CaBeAsF (P4/nmm) | DFT (r2SCAN) | Bader partial charge averaged over Ca sites: 1.59 e | Bader partial charge averaged over Be sites: 1.58 e | Bader partial charge averaged over As sites: -2.32 e | Bader partial charge averaged over F sites: -0.86 e
Ca8AuZn2 (C2/m) | DFT (r2SCAN) | 44 component of the elastic stiffness tensor in Voigt notation: 14.6 GPa | 55 component of the elastic stiffness tensor in Voigt notation: 9.2 GPa | 66 component of the elastic stiffness tensor in Voigt notation: 15.5 GPa | 15 component of the elastic stiffness tensor in Voigt notation: -4.2 GPa | 25 component of the elastic stiffness tensor in Voigt notation: 0.5 GPa | 35 component of the elastic stiffness tensor in Voigt notation: -1.6 GPa
Pd2Ag6Au (P42/mnm) | DFT (r2SCAN) | heat of formation: -0.1 eV per atom
cubic BaFeO3 (Pm-3m) | r²SCAN+U (remark: metallic, and in good metals electrons carry most of the heat) | bulk-to-shear modulus ratio: 1.58 | v_l: 6.54 km s⁻¹ | shear sound velocity: 3.84 km s⁻¹ | average sound speed v_avg: 4.25 km s⁻¹ | Θ_D: 546 K | glass limit of κ_lat: 1.5 W/m·K
HfZrAs (P-62m) | DFT (r2SCAN) | unscreened Drude plasma energy: 2.29 eV | lowest principal unscreened plasma frequency: 1.94 eV | position of the lowest plasmon resonance: 18.67 eV | plasmonic quality factor −ε_1/ε_2 at 633 nm: 0.17 | solar absorptance at zero transmittance: 42 % | light transmittance τ_v of a 10 nm layer: 18 %
BeCN2 (Pna2_1), (010) slab | DFT (r2SCAN) | VBM depth below vacuum: 6.6 eV
TlSnAsTe3 (P2_1/m) | r²SCAN+rVV10 | Sn 5p orbital occupancy per atom: 2.0 | band center ε_5p − E_F of occupied Sn states: -4.12 eV | As 4s orbital occupancy per atom: 1.8 | band center ε_4s − E_F of occupied As states: -11.27 eV | As 4p orbital occupancy per atom: 3.1 | band center ε_4p − E_F of occupied As states: -4.10 eV
Pm-3m TmIn3(100)/I4_1/a NbO2(101) interface | r²SCAN+rVV10 | closest atomic contact across the interface: 2.10 angstrom | interface dipole: 0.07 eV
Ti2MnFe3 (P6_3/mmc) | DFT (r2SCAN) | absorption cross section per unit volume of a small sphere in water from 400 to 700 nm: 12 μm²/μm³ | absorption cross section per unit volume of a small sphere in water from 700 to 1350 nm: 3.5 μm²/μm³
Zr6ZnSb2 (P-62m) | DFT (r2SCAN) | electronic density of states N(E_F) with SO coupling: 0.45 per eV per atom
CsCrP2Se2S5 (C2) | r²SCAN+rVV10 | electron effective mass m_e* along the b direction: 2.1 m0 | m_e*[100]: 6.7 m0 | effective mass of electrons along the ab-plane normal: 13 m0
Tl2Ti(BO3)2 (R-3m) | r²SCAN+rVV10 shifted to the HSE06 gap | refractive index in the long-wavelength limit: 2.15 | high-frequency dielectric constant ε_∞: 4.64 | refractive index at a wavelength of 589 nm: 2.23 | long-wavelength refractive-index anisotropy: 0.121 | birefringence at 589 nm: 0.131 | Abbe number: 20